Calculated properties

## Rb3CuNi2F9 (C2/m)
r2SCAN+U shifted to the HSE06 gap results
direct absorption onset at α = 1 μm⁻¹: 4.86 eV
theoretical absorption edge offset above E_g: 0.53 eV
direct absorption onset at α = 10 μm⁻¹: 6.21 eV
direct contribution to the absorption coefficient at 589 nm: 0.00 per μm
limiting efficiency of a 0.5-micrometre-thick solar cell based on the direct absorption spectrum: 0.0 %

## Ir3Co (Imm2), uud spin arrangement
hybrid DFT (HSE06) results
magnetic moment: 0.25 μ_B/atom

## Cu2InAlS4 (I-42m), -4.5% uniaxial strain along [001]
HISS results
theoretical bandgap: 2.36 eV

## Y2Ru3Ga9 (Cmcm)
DFT (r2SCAN) results
magnetic moment: 0.00 μ_B/atom

## FrPbSb (C2/m)
hybrid DFT (HSE06) results
theoretical bandgap: 0.00 eV

## Mg12CuIn3 (P4/mmm)
DFT (r2SCAN) results
CIELAB lightness L*: 93
CIELAB a*: 3
CIELAB yellow-blue coordinate b*: 0.00
C*: 3

## CdIn4As4S (R3m), free carriers (electrons)
r2SCAN with spin–orbit coupling results
remark: The undoped crystal's own electrons and holes change the coefficient by 10 μV/K or more up to 10¹⁸ per cm³ at 600 K and up to 10¹⁸ at 900 K, and the second set's often at heavier doping and lower temperature too. Those values hang on the gap, and on giving electrons and holes the same relaxation time. r2SCAN usually makes a gap too narrow. HSE06 gives these bands a gap of 0.39 eV
highest power factor normalised by the relaxation time at 300 K: 0.56 ×10¹⁰ W/(m K² s)
highest power factor normalised by the relaxation time at 600 K: 1.8 ×10¹⁰ W/(m K² s)
highest power factor normalised by the relaxation time at 900 K: 3.5 ×10¹⁰ W/(m K² s)

## ZrTiMo (Imma)
DFT (r2SCAN) results
elastic shear modulus: 36.5 GPa
Young's modulus: 101 GPa
transverse contraction ratio: 0.38
crystallographic density D_x: 7.04 g cm⁻³
bulk modulus −V(∂P/∂V): 145 GPa
universal anisotropy: 1.2